Calculated properties

Crystal & Space group & Method & E_form [eV/atom] \\
\hline
WPt₂ & No. 139 & r2SCAN & -0.30 \\